With hybrid DFT (HSE06), we obtain for substitutional C on the P site in Sr<sub>3</sub>Ga<sub>2</sub>P<sub>4</sub> (C2/c) (8f site at (0.16, 0.08, 0.58)) a trap level E<sub>t</sub> − E<sub>v</sub> (0/-1) of 0.25 eV and a trap depth E<sub>c</sub> − E<sub>t</sub> (0/-1) of 1.52 eV.
With r²SCAN shifted to the HSE06 gap, we obtain for Cs<sub>2</sub>NaTiOF<sub>5</sub> (I4mm) a RI (long-wavelength limit) of 1.60, a high-frequency dielectric constant of 2.55, a n(589 nm) of 1.61, a long-wavelength refractive-index anisotropy of 0.112, an optical birefringence at 589 nm of 0.122 and a V-number of 56.
Calculations on Nd<sub>2</sub>NCl<sub>2</sub>F (Ibam) with DFT (r2SCAN) yield an effective mass of electrons of 0.63 m_e.
Calculations on CsAgCaCl4 (P21/m) with r²SCAN+rVV10 yield an electron m* at 6° relative to the a axis of 0.51 m_e and an electron effective mass perpendicular to that direction of 0.48 m_e.
Calculations on a Hf monovacancy in Hf<sub>3</sub>O<sub>3</sub>N<sub>2</sub> (Cmcm) (4c site at fractional coordinates (0, 0.19, 0.25), growth optimized for forming this defect) with r²SCAN with HSE06 band edges yield a formation energy (charge +2, Fermi level at VBM) of 3.80 eV, a formation energy (charge +1, Fermi level at VBM) of 5.30 eV, a formation energy (charge 0, Fermi level at VBM) of 7.17 eV, a formation energy (charge -1, Fermi level at VBM) of 9.66 eV, a formation energy (charge -3, Fermi level at VBM) of 14.12 eV and a formation energy (charge -4, Fermi level at VBM) of 15.83 eV.
With r²SCAN+rVV10 with HSE06 band edges, we obtain for sulvanite-type copper vanadium telluride a p-type doping limit above the VBM of -0.20 eV and an n-type doping limit below the CBM of -0.15 eV.
Calculations on lanthanum aluminium oxide (C2/c) with r²SCAN + spin-orbit coupling yield a spin-splitting energy ΔE (VB) of 0.00 meV, a linear spin-splitting coefficient for holes of 0.00 eV Å, a conduction-band spin splitting of 0.00 meV and a k-linear conduction-band spin-splitting coefficient of 0.00 eV Å.
With DFT (r2SCAN), we obtain for ZrNiAl<sub>4</sub> (Cmcm) a reflectivity for light of wavelength 450 nm of 57 %, a reflectivity for light of wavelength 550 nm of 59 %, a reflectivity for light of wavelength 633 nm of 55 % and a reflectivity for light of wavelength 650 nm of 55 %.
With DFT (r2SCAN), we obtain for ZrCuSi (Pnma) a Cu quadrupolar coupling constant C<sub>Q</sub> (absolute value) of 8.55 MHz, a highest NQR transition frequency for Cu of 4.49 MHz, an EFG tensor eigenvalue V<sub>zz</sub> for Si of 2.95 ×10²¹ V/m² and an EFG asymmetry (Si) of 0.16.
Calculations on Ba<sub>2</sub>Mg<sub>4</sub>Sn<sub>3</sub>Ge (P-4m2) with DFT (r2SCAN) yield a wavelength of the reflectance dip of 700 nm and a reflectivity at the dip of 36 %.
Calculations on Ti<sub>7</sub>S<sub>12</sub> (P-1) with DFT (r2SCAN) yield a titanium 3d occupation number per atom of 2.7, a DOS-weighted average of E − E<sub>F</sub> over occupied Ti 3d states of -3.44 eV, a sulfur 3p occupation number per atom of 4.6 and a DOS-weighted average of E − E<sub>F</sub> over occupied S 3p states of -3.79 eV.
With r²SCAN with HSE06 band edges, we obtain for a TiCr<sub>2</sub>/Ge(111) Schottky contact (remark: this method failed its lab check) a φ<sub>Bn</sub> of 0.45 eV and a φ<sub>Bp</sub> of 0.20 eV.
Calculations on Ti2Ge3Si (C2221) with DFT (r2SCAN) yield a Ti 3d projected DOS at the Fermi level (states/eV per Ti atom) of 0.74, a Ge 4s projected DOS at the Fermi level (states/eV per Ge atom) of 0.015, a Ge 4p projected DOS at the Fermi level (states/eV per Ge atom) of 0.13 and a Si 3p projected DOS at the Fermi level (states/eV per Si atom) of 0.12.
With DFT (r2SCAN), we obtain for SrB<sub>3</sub>O<sub>4</sub>(OH)<sub>3</sub> (P2<sub>1</sub>/c) a formation energy from the elements of -2.29 eV/atom.
Calculations on Ba<sub>2</sub>AgZn<sub>3</sub>Al<sub>4</sub> (P-4m2) with DFT (r2SCAN) yield an EFG tensor eigenvalue V<sub>zz</sub> for Ba of 2.40 ×10²¹ V/m², an EFG asymmetry (Ba) of 0.33, a Ba quadrupolar coupling constant C<sub>Q</sub> (absolute value) of 13.7 MHz and a highest NQR transition frequency for Ba of 6.98 MHz.
Calculations on Sr<sub>2</sub>ZrPbO<sub>6</sub> (P2<sub>1</sub>/c) with DFT (PBEsol) yield a theoretical widest DOS gap near the Fermi level E<sub>F</sub> of 2.325 eV and a theoretical electronic gap between occupied and empty levels of 2.325 eV.
With DFT (r2SCAN), we obtain for V<sub>4</sub>CrRu (Cmmm) a mean interband ε″ (800–2500 nm) of 46.
With r²SCAN+rVV10 with HSE06 band edges, we obtain for YF<sub>3</sub>(101)/BaTiF<sub>6</sub>(10-10) a valence band offset E<sub>v</sub>(YF<sub>3</sub>) − E<sub>v</sub>(BaTiF<sub>6</sub>) of 0.119 eV and a conduction band offset E<sub>c</sub>(YF<sub>3</sub>) − E<sub>c</sub>(BaTiF<sub>6</sub>) of 3.80 eV.
With r²SCAN+U+rVV10, we obtain for Rb<sub>2</sub>VBr<sub>2</sub>Cl<sub>4</sub> (I4/mmm) a magnetic moment of 0.11 Bohr magnetons per atom.
With hybrid DFT (HSE06), we obtain for a (11-20) slab of CaIn<sub>2</sub>SnO<sub>6</sub> (R3) (terminated by O over O, O and CaIn<sub>2</sub>Sn, from the bulk band edges) a conduction band minimum below the vacuum level of 4.35 eV.
Calculations on Hf in dilute solid solution in D88 pentatitanium trisilicide with DFT (r2SCAN) (remark: it replaces Ti; with a chemical potential of -0.71 eV for the replaced atom) yield a solution energy relative to the elemental solute of -0.81 eV.
With r²SCAN+rVV10, we obtain for C<sub>3</sub>H<sub>14</sub>N<sub>2</sub>O<sub>11</sub>S<sub>2</sub>U (P-1) an average Bader volume of N of 12.7 Å3, an average Bader volume of H of 3.8 Å3, an average Bader volume of U of 14.4 Å3, an average Bader volume of C of 8.0 Å3, an average Bader volume of O of 15.6 Å3 and an average Bader volume of S of 3.5 Å3.
Calculations on P4/nmm CaHCl(001) on F-43m ErNiSb(100) with r²SCAN+rVV10 yield a work of separation (WoS) of 0.53 J/m2, a shortest distance across the interface of 2.29 angstrom and an interface dipole of -0.68 eV.
Calculations on SrHfAs<sub>2</sub> (R-3m) with DFT (r2SCAN) yield an interband part of Im ε(ω) at a photon energy of 3 eV of 5.5 and an interband part of Im ε(ω) at a photon energy of 5 eV of 9.6.
With r²SCAN+rVV10, we obtain for C<sub>6</sub>H<sub>14</sub>Cl<sub>4</sub>N<sub>4</sub> (Pnnm) an EFG tensor eigenvalue V<sub>zz</sub> for N of 3.27 ×10²¹ V/m², an EFG asymmetry (N) of 0.26, a N quadrupolar coupling constant C<sub>Q</sub> (absolute value) of 1.62 MHz and a highest NQR transition frequency for N of 1.32 MHz.
With r²SCAN+rVV10, we obtain for PbSn<sub>7</sub>O<sub>16</sub> (Fmmm) a magnetic moment of 0.00 Bohr magnetons per atom.
With DFT (r2SCAN), we obtain for ZnScRhO<sub>4</sub> (Imma) a high-frequency dielectric constant of 5.41, an ionic dielectric constant ε<sub>ion</sub> of 7.82, an optical index n of 2.33, an optical birefringence of 0.157, a below-gap reflectance of 0.159 and an α<sub>e</sub> of 11.3 Å³ per formula unit.
With revTPSS, we obtain for a neutral Si-on-Ta antisite (9-fold site) in Ta2Si (Pnma) (24-atom cell, Si-rich) (remark: doubtful: it includes the strain energy of another functional's geometry) an energy of formation of 1.45 eV.
With r²SCAN+rVV10 with HSE06 band edges, we obtain for Sb<sub>2</sub>S<sub>3</sub>(101)/Ga<sub>2</sub>Te<sub>5</sub>(101) a valence band offset E<sub>v</sub>(Sb<sub>2</sub>S<sub>3</sub>) − E<sub>v</sub>(Ga<sub>2</sub>Te<sub>5</sub>) of -1.04 eV and a conduction band offset E<sub>c</sub>(Sb<sub>2</sub>S<sub>3</sub>) − E<sub>c</sub>(Ga<sub>2</sub>Te<sub>5</sub>) of -0.75 eV.
Calculations on substitutional N on the O site in Y<sub>2</sub>O<sub>2</sub>(O<sub>2</sub>) (C2/m) (4i position, fractional coordinates 0.41, 0, 0.56) with r²SCAN with HSE06 band edges yield a 300 K emission peak width (FWHM) for capture of a CBM electron by the 0 charge state of 0.76 eV.
Calculations on SrPt<sub>2</sub>ZnMg (I-4m2) with DFT (PBEsol) yield a lowest q = 0 optical phonon frequency ν<sub>opt</sub> (minus sign if imaginary) of 81.43 cm-1, an e-ph resistivity at 300 K (I ∥ ab) of 14.15 micro-ohm cm, a phonon-limited resistivity along the c axis at 300 K of 7.562 micro-ohm cm, a total EPC strength λ of 0.226 and an electron mean free path at 300 K of 14.98 nm.
Calculations on Mg<sub>2</sub>InN (P6<sub>3</sub>/mmc) with DFT (r2SCAN) yield an average volume per atom of 17.0 Å³ per atom.